First-principles data

[r2SCAN with HSE06 band edges] Mo2O4(P2O7) in Pnma, S on O's site, site 4c at 0.05 0.25 0.08: trap level E_t − E_v (4+/3+) = 1.77 eV, trap depth E_c − E_t (4+/3+) = 2.45 eV
[DD-RSH-CAM] orthorhombic LaScO3 in Pnma, Sc on La's site: trap level E_t − E_v (2+/+) = 1.33 eV, trap depth E_c − E_t (2+/+) = 5.89 eV, trap level E_t − E_v (+/0) = 1.45 eV, trap depth E_c − E_t (+/0) = 5.77 eV, trap level E_t − E_v (0/-) = 6.28 eV, trap depth E_c − E_t (0/-) = 0.94 eV
[r2SCAN meta-GGA] α-quartz GeO2, Mg_{Ge} (remark: the host may rearrange around Mg_Ge(+1); the host may rearrange around Mg_Ge(+2)): trap level E_t − E_v (2+/+) = -0.84 eV
[HSE06 hybrid DFT] zircon-type HfSiO4, Si_{Hf}-Si_{Hf} pair (remark: some electrons of Si_Hf–Si_Hf(-4) may be the host's own; Si_Hf–Si_Hf(-4) may not be converged): trap level E_t − E_v (2-/4-) = 6.75 eV, trap depth E_c − E_t (2-/4-) = 0.49 eV
[HSE06 hybrid DFT] Zr3N4 in Pnma, interstitial Zr: trap level E_t − E_v (4+/3+) = 1.49 eV, trap depth E_c − E_t (4+/3+) = 0.49 eV
[r2SCAN+rVV10 with HSE06 band edges] Cu2HgSnTe2Se2 in C2, monoclinic, N_{Te}: trap level E_t − E_v (0/-) = 0.04 eV, trap depth E_c − E_t (0/-) = 0.33 eV
[HSE06 hybrid DFT] MgIn2S4 in Fd-3m, cubic, V_{S} (remark: further charges may be stable): trap level E_t − E_v (2+/0) = 2.04 eV, trap depth E_c − E_t (2+/0) = 0.71 eV
[HSE06 hybrid DFT] YMgInS4 in Imma, orthorhombic, Zr_{Y} (remark: further charges may be stable): trap level E_t − E_v (+/0) = 1.70 eV, trap depth E_c − E_t (+/0) = 0.02 eV
[HSE06 hybrid DFT] Ag2CdGeTe2Se2 in C2, Sb on Ge's site: trap level E_t − E_v (+/0) = 0.67 eV, trap depth E_c − E_t (+/0) = 0.13 eV
[HSE06 hybrid DFT] 8H-ZnS, V_{S}, on the 2b lattice site, (x, y, z) = (1/3, 2/3, 0.47): trap level E_t − E_v (2+/0) = 1.58 eV, trap depth E_c − E_t (2+/0) = 1.80 eV, trap level E_t − E_v (0/-) = 3.08 eV, trap depth E_c − E_t (0/-) = 0.31 eV, trap level E_t − E_v (-/2-) = 3.08 eV, trap depth E_c − E_t (-/2-) = 0.30 eV
[HSE06 hybrid DFT] Li4SrP2 in R-3m, Li on Sr's site: trap level E_t − E_v (0/-) = 0.04 eV, trap depth E_c − E_t (0/-) = 1.61 eV
[HSE06 hybrid DFT] CaGeSiO5 in C2/c, Al on Ge's site (remark: further charges may be stable): trap level E_t − E_v (0/-) = 1.17 eV, trap depth E_c − E_t (0/-) = 4.56 eV
[r2SCAN with HSE06 band edges] MgCdO2 in R3m, rhombohedral, V_{O}, 3a site at (0, 0, 0.89) (remark: further charges may be stable): trap level E_t − E_v (2+/+) = 0.75 eV, trap depth E_c − E_t (2+/+) = 1.43 eV, trap level E_t − E_v (+/0) = 1.04 eV, trap depth E_c − E_t (+/0) = 1.14 eV
[HSE06 hybrid DFT] Zn2Si2SbAs3 in C2, Si on Zn's site (remark: further charges may be stable): trap level E_t − E_v (2+/+) = 0.85 eV, trap depth E_c − E_t (2+/+) = 0.53 eV, trap level E_t − E_v (+/0) = 1.01 eV, trap depth E_c − E_t (+/0) = 0.37 eV
[HSE06 hybrid DFT] Mg4Se3S in Pmn21, orthorhombic, V_{Se}, 2a site at (0, 0.16, 0.62): trap level E_t − E_v (2+/0) = 2.23 eV, trap depth E_c − E_t (2+/0) = 1.63 eV
[HSE06 hybrid DFT] Al2MoO6 in P42/mnm, tetragonal, V_{Al} (remark: further charges may be stable): trap level E_t − E_v (+/3-) = 0.75 eV, trap depth E_c − E_t (+/3-) = 1.46 eV